compound & space group & functional & result \\
\hline
cubic TaMnCoAl & F-43m & HSE06 & electronic permittivity 21.9; refractive index 4.68; birefringence 0.000; reflectance below the gap 0.420; electronic polarisability 10.7 Å³ per formula unit \\
cubic BiRhTe & P2$_1$3 & r²SCAN & electronic permittivity 32.4; ionic permittivity 8.94; refractive index 5.69; birefringence 0.000; reflectance below the gap 0.492; electronic polarisability 15.4 Å³ per formula unit \\
cubic zirconium vanadate & Pa-3 & HSE06 & electronic permittivity 3.55; refractive index 1.88; birefringence 0.000; reflectance below the gap 0.094; electronic polarisability 19.4 Å³ per formula unit \\
KFe3(SeO4)2(OH)6 & R-3m & HSE06 & electronic permittivity 3.24; refractive index 1.80; birefringence 0.076; reflectance below the gap 0.082; electronic polarisability 28.5 Å³ per formula unit \\